First-principles data

compound	space group	theory	median energy of the optical transitions [eV]
Hg2GeSe4	I-42m	MS0	3.750